1. PbSi3CGe3 in R3m: HSE06 hybrid DFT enthalpy of formation 0.32 eV per atom
2. cubic Ca2Ta2O7(100) covered by tetragonal WO3(001): r2SCAN+rVV10 with HSE06 band edges valence band lineup (WO3 measured from Ca2Ta2O7) -1.32 eV, conduction band lineup (WO3 measured from Ca2Ta2O7) -3.36 eV
3. NbV5(PO4)6 in P1: r2SCAN+U energy above the hull (EAH) 20 meV atom⁻¹, crystal density 3.42 g/cc
4. Sr2Zn2As3 in C2/m, V_Sr, Wyckoff position 4i (0.23, 0, 0.84), at the chemical potential limit that most favours the defect: r2SCAN with HSE06 band edges (remark: further charges may be stable) ΔE_f(q = -2) with the Fermi energy at the VBM 1.63 eV
5. Sr2LaSbO6 in R-3: r2SCAN meta-GGA rms vibrational amplitude of strontium in the c direction at 298 K 0.118 Å, r.m.s. amplitude of thermal vibration of Sr transverse to the c-axis at T = 298 K 0.096 Å, rms vibrational amplitude of lanthanum in the c direction at 298 K 0.078 Å, r.m.s. amplitude of thermal vibration of La transverse to the c-axis at T = 298 K 0.073 Å, rms vibrational amplitude of antimony in the c direction at 298 K 0.062 Å, r.m.s. amplitude of thermal vibration of Sb transverse to the c-axis at T = 298 K 0.059 Å
6. HfTiSn2Se2Te6 in P1: r2SCAN+D3(BJ)-ATM (remark: doubtful: it includes the strain energy of another functional's geometry) enthalpy of formation -0.58 eV per atom
7. AgSb2Te3 in Immm: r2SCAN+rVV10 number of electrons in occupied 4d states per Ag atom 9.9, DOS-weighted average of E − E_F over occupied Ag 4d states -4.61 eV, number of electrons in occupied 5s states per Sb atom 1.9, DOS-weighted average of E − E_F over occupied Sb 5s states -9.37 eV, number of electrons in occupied 5p states per Sb atom 2.9, DOS-weighted average of E − E_F over occupied Sb 5p states -3.92 eV
8. YPuBr6 in C2: r2SCAN+rVV10 m*_e (∥ layers) 46 m₀, electron DOS effective mass 16 m₀, conduction-band effective DOS at room temperature 1.6e+21 per cm³, separation between the lowest conduction band and the next one of the same spin 0.05 eV, effective hole mass for density of states calculations 26 m₀, effective density of states in the valence band at room temperature 3.3e+21 per cm³